First-principles data

[HSE06 hybrid DFT] K5LiSb2 (#166): calculated band gap = 1.11 eV
[r2SCAN meta-GGA] Fe3Pd6Pt (#11): site moments (Pt) = 0.28 μB
[r2SCAN+SOC] ZrTi2TaN4 (#10), lead incorporated on the zirconium sublattice (Pb_Zr), 1 in every 4 substituted: density of states within about 0.4 eV of the Fermi level = 0.404 states/eV per atom
[r2SCAN meta-GGA] RbTlF4 (#57): powder d = 0.00 pm/V, largest d with pump and harmonic polarised alike = 0.00 pm/V
[r2SCAN+rVV10 with HSE06 band edges] YF3 (101) (Pnma) covered by SrZnF4 (112) (I41/a): valence offset (film less substrate) = 0.466 eV, conduction offset (film less substrate) = -2.19 eV
[r2SCAN+rVV10] Ag2TiNbS4 (#59): calculated least direct gap = 0.15 eV
[r2SCAN meta-GGA] YRhCu2 (I4/mmm): calculated band gap = 0.00 eV
[r2SCAN with spin–orbit coupling] Cr4SnTe8 (#166): orbital moments (spins along c, Sn) = 0.001 μB
[r2SCAN+rVV10] Cs3Cr2Se4 (#15): formation energy = -1.08 eV/atom
[r2SCAN with HSE06 band edges] Be2Sn2As3P (#5), aluminum incorporated on the beryllium sublattice (Al_Be), under the most favorable growth conditions for the defect: formation energy with Fermi level in mid gap = 0.49 eV
[rev-vdW-DF2] La2PtZn3Ga4 (#115), neutral gallium self-interstitial (Ga_i), 30 atoms per supercell, pure elements as reference (remark: doubtful: it includes the strain energy of another functional's geometry): formation energy = 1.76 eV
[r2SCAN+rVV10] IrSi (010) (Pnma)/ZnGeAs2 (101) (I-42d) junction (remark: this method failed a lab check: work of separation): work of separation = 1.67 J/m²